First-principles data

## FeCo4Ir7 (space group P2/m)
DFT-PBEsol results
cell volume V (12 atoms): 151.1 Å³

## NaLaHf2O6 (space group R3)
DFT-PBEsol results
cell volume V (hexagonal axes, 30 atoms): 396.1 Å³

## SrPd5Sn2 (space group Immm)
DFT (r2SCAN) results
cell volume V: 320.2 Å³
number of formula units Z: 2

## rosiaite-type strontium metaantimonate
MACE-MPA-0 (machine-learned potential) results
cell volume V (9 atoms): 135.4 Å³
volume per atom: 15.04 Å³

## K2Li3CuS3 (space group Imm2)
DFT (r2SCAN) results
cell volume V: 339.3 Å³
number of atoms in the cell: 18
volume per atom: 18.85 Å³

## BaPbMoWO8 (space group I-4)
DFT (r2SCAN) results
cell volume V: 381.8 Å³
number of formula units Z: 2
volume per atom: 15.91 Å³

## Sr5C4S (space group Cm)
DFT (r2SCAN) results
cell volume V: 557.6 Å³
number of atoms in the cell: 20
volume per atom: 27.88 Å³

## TlAgI2 (space group I4/mcm)
HSE06+D3 results
cell volume V (16 atoms): 505.8 Å³
volume per atom: 31.61 Å³

## Ir2Mo2Si3Ge (space group P4mm)
r2SCAN+rVV10 results
cell volume V: 109.4 Å³
number of formula units Z: 1

## Al2CrSe4 (space group I4/m)
DFT (r2SCAN) results
cell volume V (Z = 2): 352.7 Å³

## Al2SiS (space group I-42d)
DFT (r2SCAN) results
cell volume V (16 atoms): 345.2 Å³
volume per atom: 21.57 Å³

## Ga2AlBAs4 (space group P-42m)
PET-OMAD-S (machine-learned potential) results
cell volume V: 161.8 Å³
number of atoms in the cell: 8
volume per atom: 20.23 Å³

## Cu2CdCl4 (space group P-42m)
DFT-PBEsol results
cell volume V: 159.2 Å³
number of formula units Z: 1
volume per atom: 22.75 Å³

## BaSrZrPbO6 (space group Pmmm)
DFT-PBE results
cell volume V (Z = 1): 153.6 Å³

## Cu12Si (space group Im-3)
DFT (r2SCAN) results
cell volume V (26 atoms): 306.8 Å³
volume per atom: 11.80 Å³

## Si4Ge3Sn (space group Pmm2)
DFT (LDA) results
cell volume V (8 atoms): 176.4 Å³
volume per atom: 22.05 Å³

## CaPtH4 (space group Immm)
OFR2 results
cell volume V: 125.4 Å³
number of formula units Z: 2

## Ti3GaB2 (space group Pmm2)
DFT (r2SCAN) results
cell volume V (Z = 2): 146.9 Å³

## In2SbAs (space group Cm)
PET-OMat-S (machine-learned potential) results
cell volume V: 529.0 Å³
number of formula units Z: 4

## Rb2NaRuF6 (space group Fm-3m)
SevenNet-0 (machine-learned potential) results
cell volume V: 653.3 Å³
number of formula units Z: 4
volume per atom: 16.33 Å³

## cadmium metavanadate (space group C2/m)
DFT (r2SCAN) results
cell volume V (18 atoms): 245.0 Å³

## CdGe2O5 (space group P-1)
r2SCAN+rVV10 results
cell volume V: 177.4 Å³
number of formula units Z: 2
volume per atom: 11.09 Å³

## cubic perovskite BaMoO3
rMS-RPBEl results
cell volume V: 67.00 Å³
number of atoms in the cell: 5
volume per atom: 13.40 Å³

## TlReO4 (space group P21)
DFT (r2SCAN) results
cell volume V (Z = 8): 914.9 Å³